According to PET-OMat-S (machine-learned potential), SnGaPd [F-43m, no. 216] has a largest normal-mode wavenumber at the simulation cell's Brillouin-zone center of 168.4 cm^-1.

According to r²SCAN, TaNbCo2 [P21/m] has an elastic shear modulus of 80.5 GPa, a modulus of elasticity of 213 GPa, a Poisson's ratio of 0.33, a D_calc of 11.4 g/cm^3, a hydrostatic bulk modulus of 204 GPa and a universal anisotropy index (5G_V/GR + KV/KR − 6) of 2.0.